Simulation summary

Crystal & Space group & Theory & Remark & CBM depth below vacuum (semi-local functional) [eV] & Surface ionization energy (IE) calculated with a semilocal XC functional [eV] \\
\hline
Cd$_{3}$Mg$_{2}$TeS$_{4}$ (100) & I$\bar{4}$m2 & r2SCAN+rVV10 & - & 4.14 & 5.48 \\
rhombohedral HoOF (0001) & - & r2SCAN+rVV10 & 4f levels left out & 1.43 & 7.00 \\
TbIBr$_{2}$ (001) & C2/m & r2SCAN+rVV10 & 4f levels left out & 3.65 & 7.15 \\
delta′-SrSiO$_{3}$ (100) & - & r²SCAN & about 1.6 eV less on a face of like energy & 1.80 & 7.28 \\